Simulation summary

monoclinic Sr₂MnHfO₆ (C2/m, No. 12) was studied in r2SCAN+U, where its Weiss constant θ equals -83 K. tetragonal Zn₂SeO (P4̄m2, No. 115) was studied in MVS, where its calculated minimum direct band gap equals 1.379 eV. cubic HfNiCu₄ (F4̄3m, No. 216) was studied in r2SCAN, where its free-carrier plasma frequency equals 2.82 eV, its rms band velocity at the Fermi level equals 3.66 ×10⁵ m/s and its ρ0λ product equals 25.2 ×10⁻¹⁶ Ω m². Within r2SCAN+rVV10, trigonal BiPoI (P3m1, No. 156) is found to have a layer strain upon isolation from the bulk of 0.0 %, an interlayer spacing in the crystal of 6.98 angstrom and a d_min (interlayer, atom to atom) of 4.00 angstrom. MoCr3Ga2C2 (P3m1) was studied in r2SCAN, where its saturation magnetisation μ_0M_s equals 0.20 T and its spin polarization ratio at the Fermi level equals 42 %. trigonal Ta₃TeI₄Br₃ (P3m1, No. 156) was studied in HSE06, where its calculated min. direct gap equals 1.44 eV, its calculated band-gap energy (incl. SOC) equals 1.36 eV and its calculated SOC-corrected minimum direct gap equals 1.40 eV. orthorhombic Ba₃V₂N₄ (Imma, No. 74) was studied in r2SCAN, where its V/N equals 20.6 Å3/atom. Within r2SCAN, orthorhombic PuNiIr (Imma, No. 74) is found to have a V/N of 16.6 Å3/atom.